Simulation summary

| Formula | Space group | Theory | Result |
|---|---|---|---|
| monoclinic MnTe4Tl2U | P2/m, no. 10 | r2SCAN+rVV10 | calculated E_gap with SO coupling 0.00 eV |
| tetragonal Hg2I4Rb2Sn | I4/mmm, no. 139 | HSE06 hybrid DFT | calculated E_gap with SO coupling 0.00 eV |
| monoclinic AgBa6I3Se2 | C2/m, no. 12 | r2SCAN+rVV10 | calculated E_gap with SO coupling 0.00 eV |
| hexagonal LuPPt | P-6m2, no. 187 | HSE06 hybrid DFT | calculated E_gap with SO coupling 0.00 eV |
| Pt2Ag4Au3 | P-1 | r2SCAN meta-GGA | calculated E_gap with SO coupling 0.00 eV |
| tetragonal Co2Ti3W | P4/mmm, no. 123 | r2SCAN meta-GGA | calculated E_gap with SO coupling 0.00 eV |
| InAl7N8 | Cm | HSE06 hybrid DFT | calculated E_gap with SO coupling 4.56 eV; ρ 3.94 g/cm3; decomposition energy ΔEd (compound minus competing phases) 54 meV per atom |
| hexagonal Co2Cu3Hf3 | P-62m, no. 189 | r2SCAN meta-GGA | calculated E_gap with SO coupling 0.00 eV |
| orthorhombic AgBiS4Sb | Imma, no. 74 | HSE06 hybrid DFT | calculated E_gap with SO coupling 0.00 eV |
| tetragonal Ba2Sn2Sr | P4/mbm, no. 127 | r2SCAN meta-GGA | calculated E_gap with SO coupling 0.00 eV |
| TiTeSe | C2/m | HSE06 hybrid DFT | calculated E_gap with SO coupling 0.00 eV |
| monoclinic BiP2S3Y6 | C2/m, no. 12 | r2SCAN meta-GGA | calculated E_gap with SO coupling 0.00 eV |